Computed values

crystal; symmetry; case; functional; result
Rb3Na4Au4; Immm; -; r2SCAN; formation energy -0.25 eV per atom
NaLi4Sc6Cr3O6(CO3)10; P1; -; r2SCAN; bulk modulus 70 GPa
Mn3Si; Fm-3m; (100) surface, ending in MnSi over 2 Mn; r2SCAN; work function 3.70 eV
K2SrSnTe4; I-42m; -0.75% strain applied along the [100] axis; PBEsol; lowest optical phonon at the zone centre (negative if imaginary) 48.74 cm⁻¹
Mg3Au4; R-3; -; r2SCAN; "unscreened plasma energy of free electrons 6.53 eV; least unscreened plasma energy over polarisations 6.46 eV; plasmonic quality −ε1/ε2 at 633 nm 1.6; sunlight absorbed by an opaque piece 17 %; daylight through a 10 nm film 25 %; width of hyperbolic range 0.00 eV"
CsPtHg3; Pm-3m; -; r2SCAN; bulk modulus 46 GPa
Sc3Rh2In3; P-62m; -; r2SCAN; "shear modulus 42.4 GPa; Young's modulus 111 GPa; Poisson ratio 0.31; density 7.20 g/cm³; hydrostatic bulk modulus 98.2 GPa; universal anisotropy index 0.37"
KPN2; Fd-3m; -; r2SCAN; lowest optical phonon at the zone centre (negative if imaginary) -222.2 cm⁻¹
LaYSeS; R3m; neutral selenium vacancy (V_Se), 28-atom host supercell; r2SCAN; density of states within about 0.4 eV of the Fermi level 0.479 states/eV per atom
BiSbP2Te6; Cm; -; vdW-DF3-opt1; density of states within about 0.2 eV of the Fermi level 0.079 states/eV per atom
Co2ZrSi; Cmcm; -; r2SCAN; mean spins with what they induce (Co) 1.06 μB
HfRhSi2; Cmcm; -; r2SCAN; "states at the Fermi level per eV per atom of its element (Hf 5d) 0.81; states at the Fermi level per eV per atom of its element (Rh 4d) 0.41; states at the Fermi level per eV per atom of its element (Si 3p) 0.22"
Ta5V5Si6; Amm2; -; r2SCAN; "states at the Fermi level per eV per atom of its element (Ta 5d) 0.73; states at the Fermi level per eV per atom of its element (V 3d) 0.76; states at the Fermi level per eV per atom of its element (Si 3p) 0.068"
Ba5SiSb2; Pnma; -; r2SCAN+rVV10; "elastic constant (C11) 39.8 GPa; elastic constant (C12) 16.5 GPa; elastic constant (C13) 12.2 GPa; elastic constant (C22) 54.9 GPa; elastic constant (C23) 25.3 GPa; elastic constant (C33) 43.6 GPa"
Hf3ZrO8; P-4m2; -; TPSS; calculated band gap 4.55 eV
trigonal SrSb2O6(10-11)/TiO2(101) [P4_2/mnm] heterojunction, lattice match 2; -; -; r2SCAN+rVV10 with HSE06 band edges; "valence offset (film less substrate) -1.34 eV; conduction offset (film less substrate) 0.136 eV"